Computed values

[r2SCAN+rVV10] monoclinic SmIO5 in C2/c: E_f = -1.62 eV per atom
[r2SCAN] monoclinic Na3Ti2VSe6 in C2/m: average electron effective mass = 1.80 mₑ
[r2SCAN] cubic TiMn3Co4 in Im-3m: magnetization = 1.60 T, P(E_F) = 78 %
[r2SCAN] hexagonal BaGaGe in P6_3/mmc (remark: has imaginary modes; without LO-TO splitting): highest phonon wavenumber at q = 0 (without LO–TO splitting) = 237 cm⁻¹
[r2SCAN+rVV10] monoclinic CaAgZnCl5 in C2/c: silver electric field gradient (V_zz) = 8.79 ×10²¹ V/m², electric field gradient asymmetry η at the silver nucleus = 0.82, calcium electric field gradient (V_zz) = 1.93 ×10²¹ V/m², electric field gradient asymmetry η at the calcium nucleus = 0.78, magnitude of the Ca quadrupole coupling constant = 1.91 MHz, max. NQR freq. (Ca) = 0.382 MHz
[r2SCAN] cubic V4RhPt in F-43m, +1.2% biaxial strain in the (001) plane: mass density = 10.29 g/cc, average nearest-neighbour interatomic distance = 2.544 Å, shortest center-to-vertex distance in the Rh coordination polyhedron = 2.810 Å, longest Rh–neighbour distance in the first coordination sphere = 2.974 Å, ε_zz (z normal to the (001) plane) = -1.345 %
[r2SCAN+rVV10] Au(100)/Sr2In2O5(100): shortest nearest-neighbor distance across the interface = 2.19 Å
[HSE06 + SOC] tetragonal Zn2SiS4 in I-42m, p-type carriers: (PF/τ)_max (300 K) = 20 ×10¹⁰ W/(m K² s), (PF/τ)_max (600 K) = 42 ×10¹⁰ W/(m K² s), (PF/τ)_max (900 K) = 51 ×10¹⁰ W/(m K² s)
[r2SCAN] monoclinic Fe5CoGe6 in P2/m: elastic modulus c44 = 61.5 GPa, elastic modulus c55 = 83.5 GPa, elastic modulus c66 = 58.7 GPa, elastic modulus c15 = -4.5 GPa, elastic modulus c25 = 1.2 GPa, elastic modulus c35 = 12.9 GPa
[rMS-RPBEl] monoclinic Fe2Pt2PdNi2(100) surface in C2/m, 8.1 Å film: net spin moment = 1.31 μB per atom
[PBEsol] orthorhombic Cd2AlNS2 in Cmc2_1: calculated E_g = 1.55 eV
[v2-sregTM] tetragonal TaWCo8Cu2 in P-4m2, 1 + 1 superlattice: DOS within ~0.4 eV of E_F = 1.393 states/eV per atom
[r2SCAN with HSE06 band edges] monoclinic Ge2SiO6 in C2/c, point defect Si_Ge, in the growth that favours it most (remark: Its formation energy is below zero at every Fermi level, so either the crystal takes up this defect in bulk, or a competing phase that would limit it isn't listed): formation energy at the VBM for charge state 0 = -0.37 eV
[r2SCAN] monoclinic ScMo2O7F in P2/c, at 300 K: lattice contribution to the thermal conductivity along a within one grain of size 100 nm = 4.7 W m⁻¹ K⁻¹, lattice thermal conductivity κ_L of an individual 100 nm crystallite along the b axis = 3.1 W m⁻¹ K⁻¹, intragranular κ_lat along the c axis (grain size 100 nm) = 4.2 W m⁻¹ K⁻¹
[RPA@r2SCAN] cubic Ta6NiPt in Pm-3: E_f = -0.22 eV per atom
[r2SCAN+rVV10] La3TaO7(110)/AgScSe2(0001): work of separation = 1.74 J m-2, shortest nearest-neighbor distance across the interface = 2.29 Å, interface dipole barrier = -1.18 eV
[r2SCAN] silver subfluoride (Ag2F), point defect V_Ag⁰, Ag-rich: formation energy before relaxation = 0.81 eV, change in net magnetic moment = 0.0 μB
[r2SCAN] hexagonal CoNi2InSb in P-6m2, point defect In_i⁰, 30-atom cell: displacement d_max of the most displaced host atom = 2.578 Å
[r2SCAN] orthorhombic Mg3MnO4 in Pmmm, -0.8% biaxial strain in the (010) plane: net spin moment = 0.00 μB per atom
[SCAN] orthorhombic ZrInSb2 in Amm2: DOS within ~0.2 eV of E_F = 0.302 states/eV per atom, avg. Fermi velocity v_F = 7.276 10⁵ m/s
[HSE03+SOC] tetragonal BaMg2Cu2 in I4/mmm: mean atomic volume = 24.5 Å^3/atom
[r2SCAN+U] monoclinic Tl3Cu2O4 in C2/c: E_f = -0.71 eV per atom
[r2SCAN+rVV10] TiN(100)/SrAu2O4(101): shortest nearest-neighbor distance across the interface = 1.66 Å, interface dipole barrier = -1.56 eV
[r2SCAN] rhombohedral Ba3CaIrO6 in R-3c: average phonon wavenumber = 264 cm⁻¹, Debye characteristic temperature from the first moment of the phonon spectrum = 506 K, widest gap in the phonon density of states = 20 cm⁻¹, vibrational zero-point energy = 49.0 meV atom⁻¹, constant-volume specific heat (Cv, 298 K) = 0.316 J g⁻¹ K⁻¹
[PET-MAD-S 1.6 (machine-learned potential)] orthorhombic ordered Mo0.5W0.5O3 in Cmm2: highest Γ-point phonon frequency of the simulation cell = 1001 cm⁻¹
[r2SCAN] monoclinic Ca2In4Sn3 in C2/m: reflectivity for light of wavelength 450 nm = 75 %, reflectivity for light of wavelength 550 nm = 76 %, reflectivity for light of wavelength 633 nm = 76 %, reflectivity for light of wavelength 650 nm = 77 %
[r2SCAN+U+rVV10] monoclinic MgMn2Br6 in C2/m: energy above the hull (EAH) = 0.0 meV atom⁻¹, mass density = 4.22 g/cc
[r2SCAN] orthorhombic V12WGe3 in Pmmm: ħω_p (intraband, unscreened) = 2.25 eV, lowest of the three principal unscreened plasma energies = 2.13 eV, energy of the lowest-lying plasmon = 21.30 eV, Q_LSP (−ε′/ε″) at 633 nm = 0.11, solar absorptance of an opaque sample = 36 %, visible transmittance T_vis at a film thickness of 10 nm = 16 %
[HSE06] θ-aluminium oxide, V_O-mediated N_O diffusion, +1 charge state (remark: r2SCAN's value in the smaller cell, where this and the later corrections are taken, differs from the larger cell's by 0.28 eV; this method missed its lab check): E_m along [0 1 0] = 3.03 eV
[PBEsol+DMFT] trigonal Sr3NiAs2O9 in P-3m1: maximum dynamically screened moment of a d shell in the paramagnetic state = 1.828 μB, maximum equal-time d-shell moment = 1.875 μB
[r2SCAN] monoclinic Ca2LaPd2 in P2_1/m: Fermi-level DOS projected onto Ca 3d orbitals (per eV per Ca atom) = 0.33, Fermi-level DOS projected onto La 5d orbitals (per eV per La atom) = 1.08, Fermi-level DOS projected onto La 4f orbitals (per eV per La atom) = 0.061, Fermi-level DOS projected onto Pd 4d orbitals (per eV per Pd atom) = 0.094
[r2SCAN+rVV10] orthorhombic SrCaAgTe3 in Cmcm: interband ε_2 at 0.5 eV = 17, interband ε_2 at 0.75 eV = 12, interband ε_2 at 1 eV = 9.8, interband ε_2 at 1.25 eV = 7.3, interband ε_2 at 1.5 eV = 2.8, interband ε_2 at 2 eV = 0.69